formula	symmetry	method	result
Ca2YMoO6	P21/c	r2SCAN+U	saturation magnetic polarisation Js 0.090 T
tetragonal Ni14CrW	P4/mmm	r2SCAN meta-GGA	saturation magnetic polarisation Js 0.18 T; spin polarization P at the Fermi energy -83 %
hexagonal Au3Zr5	P6_3/mcm	r2SCAN meta-GGA	saturation magnetic polarisation Js 0.12 T; spin polarization P at the Fermi energy 10 %
tetragonal Cu4BaO4	P4/nbm	r2SCAN+U	saturation magnetic polarisation Js 0.18 T; spin polarization P at the Fermi energy -100 %
NaTl2TiBr6	P-1	r2SCAN+U+rVV10	saturation magnetic polarisation Js 0.039 T
triclinic C12H24Cl2N4NiO18Sr2	P-1	r2SCAN+U+rVV10	saturation magnetic polarisation Js 0.037 T
orthorhombic NpCoNi2O8	Cmmm	r2SCAN+U	saturation magnetic polarisation Js 0.40 T; spin polarization P at the Fermi energy -16 %
tetragonal Co2CaAsP	I4mm	r2SCAN meta-GGA	saturation magnetic polarisation Js 0.23 T; spin polarization P at the Fermi energy 21 %
rhombohedral MnPb2LiO6	R3	r2SCAN meta-GGA	saturation magnetic polarisation Js 0.21 T; spin polarization P at the Fermi energy -37 %
UTi3S8	C2/m	r2SCAN+rVV10	saturation magnetic polarisation Js 0.090 T; spin polarization P at the Fermi energy 95 %
Sc2Ni3Ru	P63/mmc	r2SCAN meta-GGA	saturation magnetic polarisation Js 0.064 T; spin polarization P at the Fermi energy -20 %
Bi2AuPuO8	P-1	r2SCAN meta-GGA	saturation magnetic polarisation Js 0.066 T